| formula | space group | case | theory | result |
|---|---|---|---|---|
| TaIrZn | P$\bar{6}$2m | - | r2SCAN meta-GGA | tantalum 5d occupation number per atom 4.2; tantalum 5d band centre (filled states only, Fermi level at zero) -2.64 eV; iridium 5d occupation number per atom 8.1; iridium 5d band centre (filled states only, Fermi level at zero) -3.21 eV; zinc 3d occupation number per atom 9.9; zinc 3d band centre (filled states only, Fermi level at zero) -7.26 eV |
| ZrVPb | I4/mmm | on the lattice of ZrVSb | PBEsol+DMFT | largest long-lived d-shell local moment in the paramagnetic state 0.575 μB; largest instantaneous d-shell moment m$_{inst}$ 2.011 μB; quasi-particle mass in units of the bare band mass 1.387 |
| CoSb2O6 | P-31m | at 600 K | r2SCAN+U | lattice thermal conductivity 5.6 W/(m·K); κ$_L$ (isotopically pure) 5.6 W/(m·K); polycrystalline lattice thermal conductivity (100 nm grain size) 4.2 W/(m·K); lattice thermal diffusivity 1.7 mm²/s; ρc_v 3.26 MJ/(m³ K); heat-capacity-weighted relative anharmonic linewidth (% of phonon frequency) 2.4 |
| La3MgO | Imm2 | - | r2SCAN+rVV10 | spectral reflectance R(λ) at 450 nm 51 %; spectral reflectance R(λ) at 550 nm 60 %; spectral reflectance R(λ) at 633 nm 62 %; spectral reflectance R(λ) at 650 nm 61 % |